Q: What does SevenNet-0+D3(BJ) (machine-learned potential) give for LiAsNF (R3m) (remark: doubtful: it relaxed to a cell whose proportions differ from the given one's by over 8%)?
A: The unit-cell volume (hexagonal axes) is 165.3 Å³ and the number of formula units Z is 3.